Simulation summary

BaCo(CO₃)F₂ in #173 was studied in r2SCAN+U, where its distance to the convex hull equals 11 meV/atom and its crystal density equals 4.85 g cm⁻³. hafnium dioxide in #150 was studied in r2SCAN, where its magnetic moment per atom equals 0.0 Bohr magnetons per atom. Cu₃SbTe₂S₂ in #35 was studied in r2SCAN, where its average bond length from Te to its 4 closest atoms equals 2.628 Å. Within r2SCAN, Pm(SO₄)F in #62 is found to have a S–O nearest-neighbor distance of 1.45 Å and a Pm–F nearest-neighbor distance of 2.27 Å. Within r2SCAN, CaZn₂ in #227 is found to have an imaginary part of the interband dielectric function at 0.5 eV of 62, an imaginary part of the interband dielectric function at 0.75 eV of 31, an imaginary part of the interband dielectric function at 1 eV of 26, an imaginary part of the interband dielectric function at 1.25 eV of 37, an imaginary part of the interband dielectric function at 1.5 eV of 28 and an imaginary part of the interband dielectric function at 2 eV of 7.1. Within r2SCAN, Ba₃Cu₂P₄ in #12 is found to have a resistivity–mean free path product along the worst axis of 134 ×10⁻¹⁶ Ω m². Within r2SCAN, AuSn in #62 is found to have a reflectivity at 450 nm of 77 %, a reflectivity at 550 nm of 77 %, a reflectivity at 633 nm of 75 % and a reflectivity at 650 nm of 75 %. ScMnCo₄ in #216 was studied in LDA+U+SOC, where its average DOS within approximately ±0.2 eV of the Fermi level equals 1.389 states/eV per atom, its largest atomic spin magnetic moment equals 3.292 μB and its max. abs. orbital moment on a single atom equals 0.074 μB.